AlMn2Pd3 (P2/m, no. 10) was studied in r2SCAN, where its worst-axis ρ0λ equals 27.7 ×10⁻¹⁶ Ω m².

Within r²SCAN+rVV10+SOC, Be2CdMgSe4 (I-4, no. 82) is found to have a hole effective mass (harmonic mean over directions) of 0.389 m0.

The 193Ir Mössbauer spectrum of Ca2IrCu3Sn4 (P-4m2) was studied in r2SCAN, where its Ir Mössbauer shift δ (w.r.t. Ir metal) equals -0.22 mm/s.

Within r²SCAN+rVV10, Ba2HfS4 (110) (I4/mmm, no. 139) (terminated by a half layer of S, with Ba2HfS2 beneath) is found to have a displacement of surface sulfur atoms away from the middle of the slab of -0.24 Å.

Within vdW-DF-cx, Hf2CN4 (P-3m1) (-2% uniaxial strain along [0001]) is found to have an average volume per atom of 12.1 Å^3/atom.

Cobalt incorporated on the zirconium sublattice in tetragonal O2Zr (under the most favorable growth conditions for the defect) was studied in r²SCAN with HSE06 band edges (remark: further charges may be stable), where its formation energy at the VBM for charge state 0 equals 2.59 eV, its formation energy at the VBM for charge state -1 equals 4.18 eV and its formation energy at the VBM for charge state -2 equals 6.68 eV.

Within PBEsol, MgPd5 (P-62m) is found to have a lowest zone-center optical phonon frequency (negative if imaginary) of 101.7 1/cm.

Ba3Cd2P4 (C2/m, no. 12) was studied in PBEsol, where its mass per unit volume equals 5.593 g/cm3, its average distance from each atom to its closest neighbor equals 2.731 Å, its unit cell dimension a equals 12.31 Å, its unit cell dimension b equals 4.395 Å, its c lattice constant equals 8.951 Å and its conventional unit cell angle β equals 111.1 °.

Nb3Ru4Ta (Imm2, no. 44) was studied in PET-OMAD-S (machine-learned potential), where its polycrystalline shear modulus in the Voigt-Reuss-Hill approximation equals 49.51 GPa, its E_VRH equals 139.0 GPa, its Γ-point frequency of the computational cell's topmost phonon branch equals 232.1 1/cm, its E_mix (ref. TaRu and NbRu, both Cmmm) equals -0.109 meV per atom, its νH equals 0.404 and its longitudinal sound velocity vl (polycrystalline) equals 5.145 km/s.

Within HSE06 with spin–orbit coupling, holes in Ag2TeSe2S (Cc) is found to have an absolute Seebeck coefficient S(T = 300 K) at doping level N = 1e+18 cm⁻³ of 525 μV K⁻¹, an absolute Seebeck coefficient S(T = 300 K) at doping level N = 1e+19 cm⁻³ of 330 μV K⁻¹, an absolute Seebeck coefficient S(T = 300 K) at doping level N = 1e+20 cm⁻³ of 155 μV K⁻¹ and an absolute Seebeck coefficient S(T = 300 K) at doping level N = 1e+21 cm⁻³ of 51 μV K⁻¹.

Within r2SCAN, Al2Ga2Nd (I4/mmm, no. 139) is found to have an elastic constant C11 of 117 GPa, an elastic constant C12 of 72.5 GPa, an elastic constant C13 of 54.7 GPa, an elastic constant C33 of 140 GPa, an elastic constant C44 of 24.7 GPa and an elastic constant C66 of 51.3 GPa.

GaHfO3 (P21/c, no. 14) (spin-restricted) was studied in r2SCAN, where its calculated VBM–CBM gap equals 4.12 eV.